Computed values

Within DFT-r2SCAN, BiSrO2I (No. 63) is found to have a Bi quadrupolar coupling constant C_Q (absolute value) of 311 MHz, a highest NQR transition frequency for Bi of 51.2 MHz, an oxygen electric field gradient (V_zz) of 5.31 ×10²¹ V/m², an asymmetry parameter of the electric field gradient at O of 0.85, an O quadrupolar coupling constant C_Q (absolute value) of 3.29 MHz and a highest NQR transition frequency for O of 0.892 MHz.

Within DFT-r2SCAN, monobasic lead sulfate (Pb2O(SO4)) (No. 12) is found to have a most intense Raman peak of 151 cm^-1, a percent of the area under the Raman spectrum due to the strongest band of 28, a scattering efficiency of the strongest Raman line of 200 ×10⁻⁹ per cm per sr, a total Raman scattering efficiency S of 740 ×10⁻⁹ per cm per sr and a ⟨ε_∞⟩ of 3.81.

Within DFT-r2SCAN, Nb3O (No. 167) is found to have a volumetric mass density of 8.23 g/cm3, a formation energy ΔE_cp relative to the most competing phases of 140 meV per atom and a density of states at the Fermi level of 0.62 per eV per atom.

Ga2Ti5ZrO2 (No. 38) was studied in LAK, where its density of electronic states g(E) within roughly 0.2 eV on either side of the Fermi level equals 0.589 states/eV per atom.

thiospinel Zr2CuS4 was studied in DFT-r2SCAN, where its copper electric field gradient (V_zz) equals 0.00 ×10²¹ V/m², its zirconium electric field gradient (V_zz) equals 2.01 ×10²¹ V/m², its asymmetry parameter of the electric field gradient at Zr equals 0.00, its Zr quadrupolar coupling constant C_Q (absolute value) equals 8.55 MHz, its highest NQR transition frequency for Zr equals 2.57 MHz and its sulfur electric field gradient (V_zz) equals 2.71 ×10²¹ V/m².

Within DFT-r2SCAN, Cu3Ho3Sb4 (No. 220) is found to have a Sb quadrupolar coupling constant C_Q (absolute value) of 218 MHz and a highest NQR transition frequency for Sb of 65.5 MHz.

Within revPBE, FeV2O4 (Fd-3m) is found to have a K_0 of 172 GPa.

Zn2Mg3O5 (No. 166) (biaxial ε_∥ = -1.6%, (0001) plane) was studied in rigid-ion Morse (force field), where its energy relative to the unstrained structure equals 5.676 meV per atom and its average in-plane stress (tensile positive) equals -6.255 GPa.

AgGeTeSe (No. 99) was studied in r²SCAN+rVV10, where its ratio of absorption cross-section to particle volume for a small sphere suspended in water at wavelengths of 400 to 700 nm equals 14 μm²/μm³ and its ratio of absorption cross-section to particle volume for a small sphere suspended in water at wavelengths of 700 to 1350 nm equals 9.3 μm²/μm³.

The (10-10) surface plane of calcium nitride (Ca3N2) (No. 167) (film thickness 3.5 Å) was studied in DFT-HSE06, where its theoretical band-gap energy equals 0.96 eV. When bulk Ca3N2 (α, anti-bixbyite, Ia-3) is measured, the band gap is 1.55 eV.

Within DFT-r2SCAN, Pd2Cu2InSn (I4mm) (-0.8% biaxial strain in the (110) plane) is found to have a relative change in the (110) interplanar spacing of 0.790 %.

TaZr2Te6 (P-3m1) was studied in optB88-vdW, where its density of electronic states g(E) within roughly 0.2 eV on either side of the Fermi level equals 0.478 states/eV per atom.

PrKTe4 (No. 125) was studied in r²SCAN+rVV10 and r²SCAN, where its vibrational frequency with the highest IR intensity equals 132 cm^-1, its maximum IR mode intensity equals 404 km/mol, its infrared intensity sum equals 572 km/mol and its ω_LO,max equals 174 cm^-1.

Within r²SCAN+U, NiV2O4(SeO3)2 (P-1) is found to have a second-order elastic constant C45 of -1.4 GPa, a second-order elastic constant C46 of 6.9 GPa and a second-order elastic constant C56 of 0.2 GPa.

KSrPuBr6 (P-31c) was studied in DFT-HSE06, where its theoretical band-gap energy equals 3.53 eV.

Within r²SCAN+rVV10, sodium lanthanum sulfide (NaLaS2) (No. 166) is found to have a m_e* of 0.66 m₀.

Within DFT-r2SCAN, Zn2Pd5MgCa2 (No. 127) is found to have a ⟨V_Bader⟩(Ca) of 13.0 Å3, a ⟨V_Bader⟩(Mg) of 6.3 Å3, a ⟨V_Bader⟩(Pd) of 23.5 Å3 and a ⟨V_Bader⟩(Zn) of 13.0 Å3.

Within Boltzmann equation in r²SCAN+rVV10, GaHgSbTe (No. 160) (remark: without scattering by electrons) is found to have a κ_L anisotropy (max/min) at room temperature from the r²SCAN phonon BTE of 1.80, a lattice thermal conductivity along the least conductive direction at room temperature (BTE, r2SCAN) of 1.23 W m-1 K-1, a r2SCAN BTE lattice thermal conductivity at room temperature, averaged over x, y and z of 1.88 W m-1 K-1 and an average lattice thermal conductivity at room temperature for a grain size of 50 nm (r2SCAN+rVV10) of 1.3 W m-1 K-1.

Within DFT-r2SCAN, a random alloy of Ta2O4.667Se0.333 (C2/c) (remark: The cell didn't keep the structure that is given, since its atoms moved up to 0.9 Å from their sites, so its values are those of a distorted form) is found to have an average length of the tantalum–oxygen bonds in this structure of 2.02 Å and an average length of the tantalum–selenium bonds in this structure of 2.51 Å.

Sc3Sb2Se (No. 71) (temperature: 1200) was studied in PET-MAD, by classical dynamics at 300 K, where its linear expansion coefficient α at room temperature from uMLIP molecular dynamics equals 14.3 10⁻⁶/K.

Within DFT-r2SCAN, MoNb4 (No. 87) is found to have a theoretical band-gap energy of 0.00 eV.

the Re(0001)/BaCu2Se2(001) interface was studied in r²SCAN+rVV10 with HSE06 band edges (remark: this method failed a lab check: a barrier's change between two metals on one substrate), where its Schottky barrier height for electrons equals 1.14 eV and its Schottky barrier height for holes equals 0.547 eV.

Within DFT-r2SCAN, AuCuYGe2 (No. 119) is found to have an imaginary dielectric function ε_2 (interband only) at 3 eV of 14 and an imaginary dielectric function ε_2 (interband only) at 5 eV of 9.8.

GaCrV2 (No. 123) was studied in DFT-r2SCAN, where its cell volume per atom equals 13.6 A^3/atom.